Calculated properties

KCu2NbSe4 (space group Ama2), Nb on Cu's site, site 4b at 0.25 0.39 0.25
functional: HSE06 hybrid DFT
(1+/0) defect level above the top of the valence band: 0.88 eV
(1+/0) defect level below the bottom of the conduction band: 1.34 eV
(0/1−) defect level above the top of the valence band: 1.92 eV
(0/1−) defect level below the bottom of the conduction band: 0.29 eV

InMgS$_4$Y (space group Imma, no. 74), Tb on the Y site
functional: r2SCAN with HSE06 band edges
remark: 4f levels left out
(1+/0) defect level above the top of the valence band: 0.10 eV
(1+/0) defect level below the bottom of the conduction band: 1.62 eV

BaMgO$_2$ (space group P4/nmm, no. 129), interstitial H
functional: r2SCAN with HSE06 band edges
(1+/1−) defect level above the top of the valence band: 3.10 eV
(1+/1−) defect level below the bottom of the conduction band: 1.08 eV

CaS$_4$Sc$_2$ (space group Pnma, no. 62), Mg on the Sc site, Wyckoff 4c, x = 0.06, y = 0.25, z = 0.39
functional: HSE06 hybrid DFT
(1+/1−) defect level above the top of the valence band: 0.24 eV
(1+/1−) defect level below the bottom of the conduction band: 2.03 eV

AsBa$_2$Li$_2$Sb (space group P-6m2, no. 187), As-site vacancy
functional: r2SCAN+rVV10 with HSE06 band edges
(2+/1+) defect level above the top of the valence band: 0.45 eV
(2+/1+) defect level below the bottom of the conduction band: 0.89 eV
(1+/0) defect level above the top of the valence band: 1.21 eV
(1+/0) defect level below the bottom of the conduction band: 0.13 eV

O$_4$Sc$_2$Zn spinel, O-site vacancy
functional: HSE06 hybrid DFT
remark: further charges may be stable
(2+/1+) defect level above the top of the valence band: 3.18 eV
(2+/1+) defect level below the bottom of the conduction band: 1.70 eV
(1+/0) defect level above the top of the valence band: 3.28 eV
(1+/0) defect level below the bottom of the conduction band: 1.60 eV

a-N$_{57.14}$Si$_{42.86}$, Se on the Si site, avg. over sites
functional: HSE06 hybrid DFT
remark: this method failed its lab check in oxides; a learned potential made the glass
(1+/0) defect level above the top of the valence band: 0.47 eV
(1+/0) defect level below the bottom of the conduction band: 3.74 eV
(0/1−) defect level above the top of the valence band: 2.21 eV
(0/1−) defect level below the bottom of the conduction band: 2.00 eV

N$_8$O$_6$P$_6$Sr$_3$ (space group P-3, no. 147), C on the O site
functional: HSE06 hybrid DFT
(1−/2−) defect level above the top of the valence band: 3.54 eV
(1−/2−) defect level below the bottom of the conduction band: 2.47 eV